Calculated properties

## Cu2CaSiS3Se (Cm)
r²SCAN results
mean bond length between the Ca site and its 4 nearest neighbours: 2.787 Å